SmYGe2 (Pmn21) | r2SCAN | average vacancy-set energy: 1.97 eV
NbRh3 (P63/mmc, No. 194) | r2SCAN | average vacancy-set energy: 2.59 eV